AlNiGd3S7 [P63, #173] | r²SCAN | number of electrons in occupied 5d states per Gd atom: 1.8 | number of electrons in occupied 4f states per Gd atom: 7.1 | DOS-weighted average of E − E_VBM over occupied Gd 4f states: -4.62 eV | number of electrons in occupied 3d states per Ni atom: 8.5 | DOS-weighted average of E − E_VBM over occupied Ni 3d states: -2.21 eV | number of electrons in occupied 3p states per Al atom: 1.6
CdAuEu [Pnma, #62] | r²SCAN | number of electrons in occupied 4d states per Cd atom: 9.9 | occupied Cd 4d band centre relative to EF: -9.14 eV
NbVMo14 [Cmmm] | r²SCAN | number of electrons in occupied 4d states per Nb atom: 4.2 | occupied Nb 4d band centre relative to EF: -2.62 eV | number of electrons in occupied 3d states per V atom: 3.8 | occupied V 3d band centre relative to EF: -1.85 eV | number of electrons in occupied 4d states per Mo atom: 5.2 | occupied Mo 4d band centre relative to EF: -2.82 eV
K3Na2BiF9 [P-3m1] | r²SCAN | number of electrons in occupied 2p states per F atom: 5.7 | DOS-weighted average of E − E_VBM over occupied F 2p states: -2.52 eV
GaGe2Bi [I-42d, #122] | r2SCAN+rVV10 | number of electrons in occupied 4p states per Ge atom: 2.7 | occupied Ge 4p band centre relative to EF: -3.21 eV | number of electrons in occupied 6s states per Bi atom: 1.6 | occupied Bi 6s band centre relative to EF: -11.56 eV | number of electrons in occupied 6p states per Bi atom: 3.0 | occupied Bi 6p band centre relative to EF: -3.42 eV
Sc6C2NS2 [C2/m, #12] | r²SCAN | number of electrons in occupied 3p states per S atom: 4.8 | occupied S 3p band centre relative to EF: -4.90 eV
IrFeLa2Si4 [Amm2, #38] | r²SCAN | number of electrons in occupied 5d states per Ir atom: 8.1 | occupied Ir 5d band centre relative to EF: -3.62 eV | number of electrons in occupied 3p states per Si atom: 2.8 | occupied Si 3p band centre relative to EF: -3.72 eV
UNa3Sb3Se8 [R-3m, #166] | r2SCAN+rVV10 | number of electrons in occupied 6d states per U atom: 2.4 | number of electrons in occupied 5f states per U atom: 2.9 | DOS-weighted average of E − E_VBM over occupied U 5f states: -0.63 eV | number of electrons in occupied 5s states per Sb atom: 2.0 | DOS-weighted average of E − E_VBM over occupied Sb 5s states: -8.38 eV | number of electrons in occupied 5p states per Sb atom: 2.3
CuGePSe [R3m, #160] | r²SCAN | number of electrons in occupied 3d states per Cu atom: 9.7 | occupied Cu 3d band centre relative to EF: -2.84 eV | number of electrons in occupied 4s states per Ge atom: 1.4 | occupied Ge 4s band centre relative to EF: -10.30 eV | number of electrons in occupied 4p states per Ge atom: 2.3 | number of electrons in occupied 3p states per P atom: 3.6
Pb(N3)Br [Pnma] | r²SCAN | number of electrons in occupied 6s states per Pb atom: 2.0 | DOS-weighted average of E − E_VBM over occupied Pb 6s states: -6.51 eV | number of electrons in occupied 6p states per Pb atom: 1.1 | DOS-weighted average of E − E_VBM over occupied Pb 6p states: -3.39 eV | number of electrons in occupied 2p states per N atom: 3.2 | DOS-weighted average of E − E_VBM over occupied N 2p states: -4.76 eV
ZnNi2Cr [P4/mmm, #123] | r²SCAN | number of electrons in occupied 3d states per Cr atom: 5.1 | occupied Cr 3d band centre relative to EF: -2.20 eV | number of electrons in occupied 3d states per Ni atom: 8.9 | occupied Ni 3d band centre relative to EF: -1.98 eV | number of electrons in occupied 3d states per Zn atom: 10 | occupied Zn 3d band centre relative to EF: -7.52 eV
LuFe2 [P63/mmc] | r²SCAN | number of electrons in occupied 5d states per Lu atom: 2.4 | occupied Lu 5d band centre relative to EF: -1.87 eV | number of electrons in occupied 4f states per Lu atom: 14 | occupied Lu 4f band centre relative to EF: -4.04 eV | number of electrons in occupied 3d states per Fe atom: 6.8 | occupied Fe 3d band centre relative to EF: -2.03 eV
ScAgF5 [Immm, #71] | r²SCAN | number of electrons in occupied 4d states per Ag atom: 9.3 | DOS-weighted average of E − E_VBM over occupied Ag 4d states: -2.19 eV | number of electrons in occupied 3d states per Sc atom: 1.0 | DOS-weighted average of E − E_VBM over occupied Sc 3d states: -3.55 eV | number of electrons in occupied 2p states per F atom: 5.6 | DOS-weighted average of E − E_VBM over occupied F 2p states: -2.82 eV
C5H8BrCuF2NO2 [P21/m] | r2SCAN+rVV10 | number of electrons in occupied 2p states per N atom: 3.6 | DOS-weighted average of E − E_VBM over occupied N 2p states: -4.83 eV | number of electrons in occupied 1s states per H atom: 0.5 | DOS-weighted average of E − E_VBM over occupied H 1s states: -6.40 eV | number of electrons in occupied 3d states per Cu atom: 9.2 | DOS-weighted average of E − E_VBM over occupied Cu 3d states: -1.64 eV
PtDyGe [Pnma, #62] | r²SCAN | number of electrons in occupied 5d states per Dy atom: 2.1 | occupied Dy 5d band centre relative to EF: -2.94 eV | number of electrons in occupied 5d states per Pt atom: 8.9 | occupied Pt 5d band centre relative to EF: -3.77 eV | number of electrons in occupied 4s states per Ge atom: 1.4 | occupied Ge 4s band centre relative to EF: -9.15 eV
La4O3Br4 [Pmm2, #25] | r²SCAN | number of electrons in occupied 4p states per Br atom: 5.4 | DOS-weighted average of E − E_VBM over occupied Br 4p states: -5.16 eV
Bi3Sn3Ti10 [P-62m, #189] | r²SCAN | number of electrons in occupied 6s states per Bi atom: 1.6 | occupied Bi 6s band centre relative to EF: -12.14 eV | number of electrons in occupied 6p states per Bi atom: 3.7 | occupied Bi 6p band centre relative to EF: -3.83 eV
ZrUFrTe5 [Pmma, #51] | r2SCAN+rVV10 | number of electrons in occupied 6d states per U atom: 2.5 | number of electrons in occupied 5f states per U atom: 3.0 | occupied U 5f band centre relative to EF: -0.63 eV | number of electrons in occupied 4d states per Zr atom: 3.0 | occupied Zr 4d band centre relative to EF: -2.53 eV | number of electrons in occupied 5s states per Te atom: 1.8
InZn3Pd4Ba2 [P-4m2, #115] | r²SCAN | number of electrons in occupied 5p states per Ba atom: 6.0 | occupied Ba 5p band centre relative to EF: -13.55 eV | number of electrons in occupied 4d states per Pd atom: 9.6 | occupied Pd 4d band centre relative to EF: -2.93 eV | number of electrons in occupied 3d states per Zn atom: 10 | occupied Zn 3d band centre relative to EF: -7.27 eV
C13H16O4S [P21, #4] | r2SCAN+rVV10 | number of electrons in occupied 3p states per S atom: 1.8 | DOS-weighted average of E − E_VBM over occupied S 3p states: -7.01 eV
Mg3P2 [R-3c] | r²SCAN | number of electrons in occupied 3p states per P atom: 5.1 | DOS-weighted average of E − E_VBM over occupied P 3p states: -2.01 eV
GaRh6Mn5 [Immm, #71] | r²SCAN | number of electrons in occupied 4p states per Ga atom: 2.4 | occupied Ga 4p band centre relative to EF: -3.77 eV
InAu3Ag4 [Immm, #71] | r²SCAN | number of electrons in occupied 5p states per In atom: 2.4 | occupied In 5p band centre relative to EF: -4.10 eV
PtBa2Si3 [Fmmm, #69] | r²SCAN | number of electrons in occupied 5p states per Ba atom: 6.0 | occupied Ba 5p band centre relative to EF: -13.45 eV | number of electrons in occupied 5d states per Pt atom: 9.2 | occupied Pt 5d band centre relative to EF: -3.29 eV | number of electrons in occupied 3p states per Si atom: 3.3 | occupied Si 3p band centre relative to EF: -2.75 eV
WTiCe2N6 [P21/c, #14] | r²SCAN | number of electrons in occupied 5d states per W atom: 3.3 | DOS-weighted average of E − E_VBM over occupied W 5d states: -4.48 eV | number of electrons in occupied 2p states per N atom: 3.9 | DOS-weighted average of E − E_VBM over occupied N 2p states: -2.88 eV
BaAl2 [Fd-3m] | r²SCAN | number of electrons in occupied 5p states per Ba atom: 5.9 | occupied Ba 5p band centre relative to EF: -13.57 eV | number of electrons in occupied 3p states per Al atom: 2.5 | occupied Al 3p band centre relative to EF: -2.28 eV
Rb3Y3NpTe8 [R-3m] | r2SCAN+rVV10 | number of electrons in occupied 5s states per Te atom: 1.7 | DOS-weighted average of E − E_VBM over occupied Te 5s states: -9.97 eV | number of electrons in occupied 5p states per Te atom: 4.7 | DOS-weighted average of E − E_VBM over occupied Te 5p states: -1.57 eV
Fe2Ge3O8 [C2/m, #12] | r2SCAN+U | number of electrons in occupied 3d states per Fe atom: 6.2 | DOS-weighted average of E − E_VBM over occupied Fe 3d states: -3.32 eV | number of electrons in occupied 4s states per Ge atom: 0.6 | DOS-weighted average of E − E_VBM over occupied Ge 4s states: -9.26 eV | number of electrons in occupied 4p states per Ge atom: 0.9 | DOS-weighted average of E − E_VBM over occupied Ge 4p states: -6.24 eV
Na3CeSb2S6 [C2/m] | r²SCAN | number of electrons in occupied 3p states per S atom: 4.8 | DOS-weighted average of E − E_VBM over occupied S 3p states: -3.42 eV
MgPt4CuGa2 [R-3m] | r²SCAN | number of electrons in occupied 4p states per Ga atom: 2.5 | occupied Ga 4p band centre relative to EF: -4.72 eV
Y2PdAgGa4 [Amm2] | r²SCAN | number of electrons in occupied 4d states per Y atom: 2.1 | occupied Y 4d band centre relative to EF: -2.52 eV | number of electrons in occupied 4d states per Pd atom: 9.2 | occupied Pd 4d band centre relative to EF: -3.49 eV | number of electrons in occupied 4d states per Ag atom: 9.6 | occupied Ag 4d band centre relative to EF: -5.72 eV
GaNi8Y3 [R3m, #160] | r²SCAN | number of electrons in occupied 4d states per Y atom: 2.4 | occupied Y 4d band centre relative to EF: -2.71 eV | number of electrons in occupied 3d states per Ni atom: 8.9 | occupied Ni 3d band centre relative to EF: -1.90 eV | number of electrons in occupied 4s states per Ga atom: 1.3 | occupied Ga 4s band centre relative to EF: -6.86 eV